DFT results

Al$_2$Sr$_3$As$_3$P [C2], uniaxial strain ε = -1.2% along [100] | PBEsol | lowest Γ-point phonon frequency excluding acoustic modes (imaginary reported as negative) 55.38 cm^-1
Ti$_3$Y$_2$Si$_4$ [P2$_1$/c] | r2SCAN | single-crystal elastic constant C11 214 GPa | single-crystal elastic constant C12 77.6 GPa | single-crystal elastic constant C13 57.5 GPa | single-crystal elastic constant C22 206 GPa | single-crystal elastic constant C23 56.2 GPa | single-crystal elastic constant C33 249 GPa
GaCuPdNi [I-4m2] | r2SCAN | average Bader volume of Ni 11.8 Å3 | average Bader volume of Pd 15.8 Å3 | average Bader volume of Cu 11.1 Å3 | average Bader volume of Ga 11.7 Å3
Cd$_3$Hg$_3$CsGeAs$_3$Se$_{12}$ [R3] | r2SCAN+rVV10 | calculated band-gap energy 1.90 eV
Y4PtAl [F-43m] | r2SCAN | number of interstitial electrons per formula unit 0.19
4H-silicon carbide, indium at the carbon position, Wyckoff site 2b, x = 1/3, y = 2/3, z = 0.44 | HSE06 (remark: further charges may be stable) | ZPL (h⁺ capture at q = -1) 2.07 eV | reorganization energy for hole capture by the q = -1 defect 0.34 eV | average phonon energy for hole capture in charge state -1 82 meV | Huang–Rhys factor S (lower bound, hole capture, q = -1) 4.1 | classical activation energy for non-radiative capture of a hole by the defect with charge -1 2.25 eV | peak emission energy E$_{em}$ for hole capture at charge -1 (if radiative) 1.74 eV
Ba2MgReN4 [P21/m] | r2SCAN | Fermi-level DOS projected onto Ba 5d orbitals (per eV per Ba atom) 0.55 | Fermi-level DOS projected onto Re 5d orbitals (per eV per Re atom) 1.17 | Fermi-level DOS projected onto N 2p orbitals (per eV per N atom) 0.22
GaZrH [Pnma] | r2SCAN | average interband ε₂ between 800 and 2500 nm 38
(001)-oriented Ge$_2$SbTe$_4$ surface [C2/m], outermost layer Te, subsurface Sb | r2SCAN+rVV10 | workfunction 5.06 eV
CdZn5O6 [P31m] | PET-MAD-S 1.6+D3(BJ) (machine-learned potential) | V/N 12.3 Å³/atom
ordered Hg$_{0.25}$Cd$_{0.75}$Te [I-42m] | r2SCAN with spin–orbit coupling (remark: The undoped crystal's own electrons and holes change the coefficient by 10 μV/K or more up to 10¹⁸ per cm³ at 600 K and up to 10¹⁹ at 900 K, and the second set's often at heavier doping and lower temperature too. Those values hang on the gap, and on giving electrons and holes the same relaxation time. r2SCAN usually makes a gap too narrow. HSE06 gives these bands a gap of 0.87 eV) | intrinsic S at T = 300 K (DOS scattering model) -847 μV K⁻¹ | intrinsic S at T = 600 K (DOS scattering model) -413 μV K⁻¹ | intrinsic S at T = 900 K (DOS scattering model) -270 μV K⁻¹
CuRhO$_2$(10-14) (R-3m) covered by palladium sulfide (110) (P4$_2$/m) | r2SCAN+rVV10 | d$_{min}$ (film–substrate) 1.61 Å
Ga$_4$Ir$_2$Mn [R-3m] | r2SCAN | single-crystal elastic constant C11 262 GPa | single-crystal elastic constant C12 154 GPa | single-crystal elastic constant C13 94.4 GPa | single-crystal elastic constant C33 271 GPa | single-crystal elastic constant C44 47.6 GPa | single-crystal elastic constant C14 -10.5 GPa
GaAuCu [Ama2] | r2SCAN | average QTAIM charge of Cu 0.17 e | average QTAIM charge of Au -0.66 e | average QTAIM charge of Ga 0.50 e
Ca$_4$AsPO [I4mm], fluorine at the oxygen position, at the chemical potential limit most favorable to the defect | r2SCAN with HSE06 band edges | energy of formation for net charge +1 with the electron chemical potential at the VBM -1.22 eV | energy of formation for net charge 0 with the electron chemical potential at the VBM 0.80 eV
AuTeI [P21/c], on the r2SCAN+rVV10 structure | B3LYP (remark: it relaxed far from the starting structure) | calculated band-gap energy 1.79 eV; vs lab value: optical gap 0.9 eV (approximate value, spectral reflectance)